r²SCAN+U run on Cu3Be2O5 [P-4m2] finished: largest altermagnetic splitting = 0.89 eV, mean altermagnetic splitting = 0.142 eV, lead of the best altermagnetic order over the best other = 0.0 meV per magnetic atom
DFT (r2SCAN) run on TiTcO4 [P21/c] finished: largest altermagnetic splitting = 0.26 eV, mean altermagnetic splitting = 0.056 eV, lead of the best altermagnetic order over the best other = -0.3 meV per magnetic atom